Computed values

Compound; Functional; Remark; Result
hexagonal close-packed osmium (0001) on titanium dioxide (101) [P42/mnm]; r2SCAN+rVV10; this method failed a lab check: work of separation; work of separation 2.00 J m⁻²
titanium (0001) bonded to WC-ended ditungsten carbide (110) (ζ-Fe2N type); r2SCAN+rVV10; this method failed its lab check; "work of separation 5.61 J m⁻²; min(W_sep, 2γ_metal) 4.81 J m⁻²; equilibrium wetting angle θ_eq 0 degrees"
cubic potassium selenide (111) on cubic strontium titanate (100); r2SCAN+rVV10; -; "work of separation 0.435 J m⁻²; d_min (film–substrate) 2.73 Å; interface dipole barrier -1.64 eV"
P4/mmm TaRu(101) on Pm-3m SrMnO3(110); r2SCAN+rVV10; this method failed a lab check: work of separation; work of separation 3.82 J m⁻²
rhombohedral thallium bismuth sulfide (0001) on t-HfO2 (101); r2SCAN+rVV10; -; "work of separation 0.26 J m⁻²; d_min (film–substrate) 2.71 Å; interface dipole barrier -0.41 eV"
TiN(001) on Mo-ended Mo2B(001) (CuAl2 structure); r2SCAN+rVV10; -; "work of separation 3.14 J m⁻²; min(W_sep, 2γ_metal) 3.14 J m⁻²; vertical distance across the interface 2.05 Å"
orthorhombic Zr2Se (110) on cubic Ni3Ge (110); r2SCAN+rVV10; -; "work of separation 4.32 J m⁻²; d_min (film–substrate) 2.41 Å; V_CPD -0.79 eV"
rhombohedral PdCoO2 (0001) on triclinic In4Sn3O12 (001); r2SCAN+rVV10; this method failed a lab check: work of separation; work of separation 2.61 J m⁻²
titanium aluminide (101) bonded to tantalum monoboride (111) (CrB type); r2SCAN+rVV10; -; "work of separation 4.05 J m⁻²; min(W_sep, 2γ_metal) 4.05 J m⁻²; equilibrium wetting angle θ_eq 12 degrees; vertical distance across the interface 1.89 Å"
bct indium (101) on face-centered cubic aluminum (111); r2SCAN+rVV10; -; "work of separation 1.18 J m⁻²; d_min (film–substrate) 2.86 Å; V_CPD -0.132 eV"
chalcopyrite copper aluminum ditelluride (110) on rhombohedral antimony telluride (0001); r2SCAN+rVV10; -; "work of separation 0.18 J m⁻²; d_min (film–substrate) 2.90 Å; interface dipole barrier 0.45 eV"
TiN(001) on NiSi(111) (MnP structure); r2SCAN+rVV10; -; "work of separation 1.94 J m⁻²; min(W_sep, 2γ_metal) 1.94 J m⁻²; equilibrium wetting angle θ_eq 85 degrees; vertical distance across the interface 1.74 Å"
P63/mmc MoTe2(0001) on Pnma ThS2(001), fit 2; r2SCAN+rVV10; -; "work of separation 0.363 J m⁻²; d_min (film–substrate) 3.30 Å; interface dipole barrier -0.294 eV"
Fm-3m CoSi2(111) on R-3m MgCN2(01-12); r2SCAN+rVV10; this method failed a lab check: work of separation; work of separation 0.60 J m⁻²
anti-K2NiF4-type Ca4Bi2O (001) on titanium dioxide (100) [P42/mnm]; r2SCAN+rVV10; -; "work of separation 0.976 J m⁻²; d_min (film–substrate) 2.26 Å; interface dipole barrier -1.23 eV"
cubic germanium (100) on tetragonal CdZnTe2 (001) [zincblende (100)]; r2SCAN+rVV10; -; "work of separation 0.92 J m⁻²; d_min (film–substrate) 2.38 Å; interface dipole barrier 0.25 eV"
tetragonal tin dioxide (101) on orthorhombic TlAgTe (101); r2SCAN+rVV10; -; "work of separation 0.97 J m⁻²; d_min (film–substrate) 2.41 Å; interface dipole barrier 1.29 eV"
indium monoselenide (0001) [P-6m2] on rhombohedral barium hexafluorosilicate (11-20); r2SCAN+rVV10; -; "work of separation 0.192 J m⁻²; d_min (film–substrate) 2.98 Å; interface dipole barrier -0.0812 eV"
tetragonal SrTiN2 (001) on cubic zirconium oxysulfide (100); r2SCAN+rVV10; -; "work of separation 2.17 J m⁻²; d_min (film–substrate) 2.07 Å; interface dipole barrier -1.58 eV"
tetragonal silver indium sulfide (101) on tetragonal copper aluminum diselenide (103); r2SCAN+rVV10; -; "work of separation 0.715 J m⁻²; d_min (film–substrate) 2.22 Å; interface dipole barrier 0.223 eV"
face-centered cubic gold (111) on tetragonal barium triselenide (001), lattice match 2; r2SCAN+rVV10; this method failed a lab check: work of separation; work of separation 0.752 J m⁻²
hexagonal Sc5Si3 (0001) on hexagonal magnesium (0001); r2SCAN+rVV10; -; "work of separation 1.64 J m⁻²; d_min (film–substrate) 2.85 Å; V_CPD -1.40 eV"
cubic cadmium sulfide (100) on tin selenide (010) [Cmcm]; r2SCAN+rVV10; -; "work of separation 0.469 J m⁻²; d_min (film–substrate) 2.84 Å; interface dipole barrier 0.484 eV"
t-ZrO2 (100) on orthorhombic germanium monosulfide (001); r2SCAN+rVV10; -; "work of separation 1.04 J m⁻²; d_min (film–substrate) 1.87 Å; interface dipole barrier -0.60 eV"